According to r²SCAN+rVV10 shifted to the HSE06 gap, C10H18CaO5 (P-1) has a direct-transition absorption onset at α = 1 × 10⁴ cm⁻¹ of 7.06 eV, a calculated absorption onset relative to the band gap of 0.06 eV, a direct-transition absorption onset at α = 10 × 10⁴ cm⁻¹ of 7.71 eV, a direct absorption coefficient at 589 nm of 0.00 per μm and a theoretical maximum power conversion efficiency of a 0.5 μm thick solar cell from direct absorption of 0.0 %.

According to r²SCAN+rVV10 shifted to the HSE06 gap, Cl6 Sn1 Zr1 (P-31c) has a direct-transition absorption onset at α = 1 × 10⁴ cm⁻¹ of 3.60 eV, a calculated absorption onset relative to the band gap of 0.04 eV, a direct-transition absorption onset at α = 10 × 10⁴ cm⁻¹ of 3.60 eV, a direct absorption coefficient at 589 nm of 0.00 per μm and a theoretical maximum power conversion efficiency of a 0.5 μm thick solar cell from direct absorption of 0.9 %.